First-principles data

crystal & symmetry & method & remark & result \\
\hline
EuPt4Ag & F-43m & HSE06 & not the ground state & volume of the unit cell 438.6 Å³; number of formula units Z 4 \\
triiron silicide (Fe3Si) & Pm-3m, no. 221 & PBE & - & volume of the unit cell (Z = 1) 45.56 Å³ \\
Ru2Rh & P-3m1, no. 164 & CHGNet 0.3.0 (machine-learned potential) & - & volume of the unit cell 84.16 Å³; number of atoms in the cell 6; volume per atom 14.03 Å³ \\
In2Ga2Sb3As & C2 & HSE06 & - & volume of the unit cell 482.8 Å³; number of formula units Z 2; volume per atom 30.17 Å³ \\